P$_{2}$S$_{7}$Zr(100) (space group Fddd, orthorhombic), S-terminated, with S and S beneath, from the bulk band edges / r2SCAN+rVV10 / E$_{vac}$ − E$_{CBM}$: 4.67 eV
CaF$_{6}$Mg$_{2}$(110) (space group C2/m, monoclinic), F-terminated, with F and Mg beneath, from the bulk band edges / HSE06 / E$_{vac}$ − E$_{CBM}$: 0.99 eV
GaO (space group Imm2), (010) surface, ending in Ga over 2 O, from the bulk band edges / HSE06 / E$_{vac}$ − E$_{CBM}$: 3.83 eV
CaSnO2S (space group P4mm), (100) surface, ending in SnOS over CaO, from the bulk band edges / HSE06 / E$_{vac}$ − E$_{CBM}$: 5.42 eV